Calculated properties

When wolframite-type InVO4 in P2/c (-3% biaxial strain in the (001) plane) is calculated with DFT-PBEsol, the lowest optical phonon at the zone centre (negative if imaginary) is 71.09 cm⁻¹, the mean electronic relative permittivity is 7.027 and the long-wavelength refractive index (mean over directions) is 2.651. We ran DFT-r2SCAN on PdRh2S4 in Fd-3m and found that its reflectance (450 nm) is 49 %, its reflectance (550 nm) is 44 %, its reflectance (633 nm) is 46 % and its reflectance (650 nm) is 46 %.